Q: What does DFT-r2SCAN give for Sn3C2Ge (space group P63mc)?
A: The volume of the conventional unit cell (12 atoms) is 238.0 Å³.

Task: estimate the DFT-r2SCAN result for Pd₅HgAs (palladium mercury arsenide) (space group No. 123).
Answer: conventional cell volume (7 atoms) 114.1 Å³

Task: estimate the PET-MAD-S 1.6 (machine-learned potential) result for Hf₂CN (space group No. 164).
Answer: cell volume V (4 atoms) 48.11 Å³

Q: What does r2SCAN+rVV10 give for Ga2AlPAs2 (space group Pm)?
A: The conventional cell volume (12 atoms) is 261.0 Å³ and the volume per atom is 21.75 Å³.

Q: What does DFT-PBEsol give for BaPdSi₃ (barium palladium silicide) (space group No. 107)?
A: The conventional cell volume is 192.7 Å³ and the number of formula units Z is 2.

Task: estimate the DFT-PBE result for Er3CrGe2 (space group Pnma).
Answer: cell volume (Z = 4) 530.2 Å³

Q: What does DFT-r2SCAN give for Co₅As (cobalt arsenide) (space group No. 65) (remark: doubtful)?
A: The unit-cell volume is 134.9 Å³ and the number of formula units Z is 2.

Task: estimate the DFT-PBE result for La₂FeCu₆Cd₃ intermetallic (space group No. 10).
Answer: volume of the conventional unit cell 224.4 Å³ and number of formula units Z 1

Q: What does DFT-r2SCAN give for LiFe₃Co₃AsP₃ (space group No. 187)?
A: The cell volume V is 131.9 Å³ and the number of formula units Z is 1.

Q: What does DFT-r2SCAN give for YSc₄AlN₆ (yttrium scandium aluminum nitride) (space group No. 12)?
A: The unit cell volume is 277.3 Å³, the number of atoms in the cell is 24 and the volume per atom is 11.55 Å³.

Task: estimate the DFT-PBEsol result for NbSi (niobium silicide) (space group No. 63).
Answer: cell volume (Z = 4) 121.0 Å³

Task: estimate the DFT-PBEsol result for LaPdNiP₂ (lanthanum palladium nickel phosphide) (space group No. 119).
Answer: cell volume (Z = 2) 160.4 Å³ and volume per atom 16.04 Å³

Q: What does DFT (LDA) give for Ga₂NP (space group No. 160)?
A: The cell volume (hexagonal axes, Z = 6) is 360.8 Å³.

Task: estimate the DFT-r2SCAN result for LaZrTaN3 (space group P21/m).
Answer: cell volume V (Z = 2) 160.2 Å³

Task: estimate the DFT-PBEsol result for fluorite zirconium(IV) oxide.
Answer: unit cell volume (12 atoms) 129.9 Å³

Q: What does r2SCAN+rVV10 give for TlHf₂N₃ (thallium hafnium nitride) (space group No. 166)?
A: The unit cell volume (hexagonal axes, 18 atoms) is 264.4 Å³.

Q: What does DFT-r2SCAN give for Ba12Ag6Al (space group Im-3)?
A: The unit-cell volume is 1603 Å³ and the number of formula units Z is 2.

Task: estimate the DFT-PBEsol result for InAl₃Ga₂N₆ (indium aluminum gallium nitride) (space group No. 8).
Answer: unit cell volume 275.5 Å³ and number of atoms in the cell 24

Q: What does r2SCAN+rVV10 give for Nb3Te4S2 (space group C2/m)?
A: The conventional cell volume is 446.2 Å³ and the number of atoms in the cell is 18.

Task: estimate the DFT-PBE result for HfFeSe (hafnium iron selenide) (space group No. 216).
Answer: unit cell volume (12 atoms) 195.9 Å³

Q: What does r2SCAN+D4 give for La₂O(IO₃)(IO₄) (space group No. 29)?
A: The conventional cell volume (48 atoms) is 743.0 Å³.

Q: What does revPBE+D3(BJ) give for Ba₃Ca₃InBiO₂ (space group No. 115)?
A: The unit cell volume is 281.3 Å³ and the number of formula units Z is 1.

Q: What does DFT-r2SCAN give for ZnTl₃AsSe₄ (space group No. 1)?
A: The volume of the unit cell is 262.8 Å³ and the number of formula units Z is 1.

Task: estimate the DFT-r2SCAN result for HfZrSe₄ (hafnium zirconium selenide) (space group No. 7).
Answer: unit cell volume 276.8 Å³ and number of formula units Z 2

Q: What does DFT (LDA) give for NaHf₂N₃ (sodium hafnium nitride) (space group No. 164)?
A: The volume of the unit cell (Z = 1) is 72.44 Å³.

Q: What does DFT-r2SCAN give for K4Bi2O5 (space group P-1)?
A: The unit-cell volume is 453.9 Å³ and the number of atoms in the cell is 22.

Task: estimate the DFT-r2SCAN result for ZrSnGe (zirconium tin germanide) (space group No. 123).
Answer: unit cell volume (Z = 2) 141.7 Å³

Task: estimate the DFT-r2SCAN result for ScRh₃O₆ (scandium rhodium oxide) (space group No. 14).
Answer: unit cell volume 857.6 Å³ and number of atoms in the cell 80

Task: estimate the vdW-DF2 result for NbAu₄ intermetallic (space group No. 87).
Answer: cell volume (10 atoms) 198.4 Å³

Task: estimate the PET-OMAD-S (machine-learned potential) result for Hf₃GaN₂ (hafnium gallium nitride) (space group No. 71).
Answer: volume of the conventional unit cell 168.9 Å³ and number of atoms in the cell 12

Task: estimate the PET-OMAD-S+D3(BJ) (machine-learned potential) result for Hf₃ZrS₃Se₅ (space group No. 156).
Answer: unit cell volume 259.7 Å³, number of formula units Z 1 and volume per atom 21.64 Å³

Q: What does PET-OMAD-S (machine-learned potential) give for RbYS₂ (rubidium yttrium sulfide) (space group No. 164)?
A: The volume of the conventional unit cell is 106.8 Å³ and the number of formula units Z is 1.